DFT results

Formula; Symmetry; Method; Remark; Hole mass (harmonic mean over directions) [m_e]
Zn6Sb3AsO12; Pc, #7; r2SCAN; doubtful; 3.053
calcium gallium oxide Ca2Ga2O5; Ima2, #46; r2SCAN; doubtful; 1.023